Q: What does r2SCAN+rVV10 give for monoclinic ZrTa₂Te₆ (space group C2/m, #12)?
A: The colour parameter L* is 62, the color coordinate a* is 6, the b* is 4 and the C* is 8.

Task: estimate the DFT (r2SCAN) result for monoclinic La₃Al₄Si₂ (space group C2/m, #12).
Answer: reflectivity (450 nm) 44 %, reflectivity (550 nm) 46 %, reflectivity (633 nm) 52 % and reflectivity (650 nm) 54 %

Task: estimate the r2SCAN+U result for orthorhombic MnFe₃O₅ (space group Cmcm, #63) (at 300 K).
Answer: median MFP of heat-carrying phonons 16 nm, median group velocity of heat-carrying phonons 3.3 km/s and median relaxation time τ of the heat carriers 4.0 ps

Q: What does DFT (r2SCAN) give for monoclinic LaMg₃Ni₂ (space group C2/m, #12)?
A: The ε″ (interband, 0.5 eV) is 113, the ε″ (interband, 0.75 eV) is 62, the ε″ (interband, 1 eV) is 44, the ε″ (interband, 1.25 eV) is 27, the ε″ (interband, 1.5 eV) is 21 and the ε″ (interband, 2 eV) is 20.

Q: What does DFT (PBEsol) give for orthorhombic GaAl₃As₄ (space group Pmm2, #25)?
A: The cell volume per atom is 22.8 Å^3/atom.

Task: estimate the r2SCAN+rVV10 result for monoclinic C₁₆H₁₆N₂O₂S₂ (space group C2/c, #15).
Answer: effective mass of holes in a direction inclined at 2° to [101̄] 4.3 mₑ

Q: What does r2SCAN+rVV10 give for tetragonal AgGaGeSe₄ (space group I4̄, #82) (at 300 K)?
A: The lattice thermal conductivity along the a axis within a single 100 nm grain is 1.4 W m-1 K-1, the κL ∥ b (within one 100 nm grain) is 1.4 W m-1 K-1 and the κL along c in a single 100 nm grain is 1.5 W m-1 K-1.

Task: estimate the r2SCAN+rVV10 with HSE06 band edges result for 1L-MoSi₂N₄/1L-MgAl₂S₄.
Answer: conduction band offset ΔEc (positive if lower in MgAl₂S₄) -0.680 eV

Q: What does DFT (PBEsol) give for tetragonal Ta₂RuCo (space group P4/mmm, #123)?
A: The magnetization M is 0.00 Bohr magnetons per atom.

Q: What does DFT (r2SCAN) give for La2Zn3InGa4 (space group P-4m2)?
A: The EFG Vzz (La) is 5.57 ×10²¹ V/m², the asymmetry parameter η of the La EFG tensor is 0.31, the magnitude of e²qQ/h at the La site is 27.7 MHz, the frequency of the uppermost La NQR line is 5.89 MHz, the EFG Vzz (In) is -8.33 ×10²¹ V/m² and the asymmetry parameter η of the In EFG tensor is 0.00.

Task: estimate the r2SCAN+rVV10 with HSE06 band edges result for the Te vacancy in tetragonal MgZnTe₂ (space group P4̄m2, #115) (remark: further charges may be stable).
Answer: (+2/0) defect level above the top of the valence band 1.16 eV, (+2/0) defect level below the bottom of the conduction band 1.38 eV, (0/-2) defect level above the top of the valence band 2.14 eV and (0/-2) defect level below the bottom of the conduction band 0.41 eV

Task: estimate the DFT (r2SCAN) result for monoclinic La₃CoGa (space group C2/m, #12).
Answer: EFG Vzz (Co) -11.5 ×10²¹ V/m², asymmetry parameter η of the Co EFG tensor 0.53, magnitude of e²qQ/h at the Co site 117 MHz, frequency of the uppermost Co NQR line 24.4 MHz, EFG Vzz (Ga) -3.90 ×10²¹ V/m² and asymmetry parameter η of the Ga EFG tensor 0.65